{"formula": "orthorhombic Ca3Ni4P4", "sg": "Immm", "xc": "r2SCAN", "average interband ε₂ between 800 and 2500 nm": 20}